{"compound": "tetragonal Bi₂GaSr", "space_group": "P4/nmm", "method": "r²SCAN+rVV10", "volume-normalized absorption cross section of a small nanosphere in water (400–700 nm) [μm²/μm³]": 11, "volume-normalized absorption cross section of a small nanosphere in water (700–1350 nm) [μm²/μm³]": 6.5}
{"compound": "Y2PdAl", "space_group": "P4/mmm", "method": "r²SCAN", "volume-normalized absorption cross section of a small nanosphere in water (400–700 nm) [μm²/μm³]": 20, "volume-normalized absorption cross section of a small nanosphere in water (700–1350 nm) [μm²/μm³]": 8.4}
{"compound": "orthorhombic CaGaGe", "space_group": "Pnma", "method": "r²SCAN", "volume-normalized absorption cross section of a small nanosphere in water (400–700 nm) [μm²/μm³]": 11, "volume-normalized absorption cross section of a small nanosphere in water (700–1350 nm) [μm²/μm³]": 5.0}
{"compound": "tetragonal Sb₃SiTi₂", "space_group": "P4̄m2", "method": "r²SCAN", "volume-normalized absorption cross section of a small nanosphere in water (400–700 nm) [μm²/μm³]": 8.2, "volume-normalized absorption cross section of a small nanosphere in water (700–1350 nm) [μm²/μm³]": 2.5}